Calculated properties

Task: estimate the r2SCAN result for a (101) slab of Pd2Sn (Pnma) (Sn termination above Pd and 2 Pd).
Answer: mean in-plane tensile surface stress 2.3 N/m

Task: estimate the HSE06 result for oxygen-site fluorine in ZnGa2O4 (Imma) (8h position, fractional coordinates 0, 0.01, 0.24).
Answer: ε(0/+) − Ev 3.34 eV and Ec − ε(0/+) 0.03 eV